NaInTe<sub>2</sub> (#140) was studied in HSE06, where its cell volume equals 505.6 Å³, its number of formula units Z equals 4 and its volume per atom equals 31.60 Å³.
Within PBEsol, GeHfO<sub>4</sub> (#65) is found to have a cell volume of 131.1 Å³ and a number of formula units Z of 2.
Cs2SBr6 (Fm-3m) was studied in r2SCAN+rVV10, where its cell volume equals 1184 Å³ and its number of atoms in the cell equals 36.
Within PET-OMat-S (machine-learned potential), LiNbRuSi (#216) is found to have a cell volume (Z = 4) of 221.4 Å³.
Within r2SCAN+rVV10, monoclinic niobium ditelluride is found to have a cell volume of 479.5 Å³ and a number of atoms in the cell of 18.
Within rigid-ion Morse (force field), MgZn<sub>3</sub>O<sub>4</sub> (#156) is found to have a cell volume (16 atoms) of 187.7 Å³ and a volume per atom of 11.73 Å³.
Sr<sub>2</sub>VO<sub>3</sub> (#164) was studied in r2SCAN+U, where its cell volume (Z = 1) equals 85.62 Å³.
Within LDA, tetragonal calcium carbide is found to have a cell volume of 88.89 Å³ and a number of formula units Z of 2.
GeSb<sub>2</sub>Se<sub>4</sub> (#119) was studied in PET-MAD-S 1.6 (machine-learned potential), where its cell volume equals 368.0 Å³ and its number of formula units Z equals 2.
SrCaZr2O6 (Fm-3m) was studied in PBEsol, where its cell volume equals 557.1 Å³ and its number of formula units Z equals 4.
Cs<sub>2</sub>PbGeCl<sub>6</sub> (#225) was studied in PBE, where its cell volume equals 1346 Å³ and its number of formula units Z equals 4.
TlInF6 (R-3) was studied in PET-MAD-S 1.6 (machine-learned potential), where its cell volume (hexagonal axes, Z = 3) equals 359.0 Å³.